Computed values

r2SCAN run on Ba3Ga4O9 (space group P-1, #2), (101) surface finished: surface energy = 0.8 J/m²
r2SCAN+U shifted to the HSE06 gap run on Cs2CrP3O10 (space group P2_1/c, #14) finished: refractive index at long wavelengths = 1.59, electronic permittivity = 2.54, refractive index at 589 nm = 1.61, birefringence at long wavelengths = 0.018, birefringence at 589 nm = 0.020, Abbe number = 60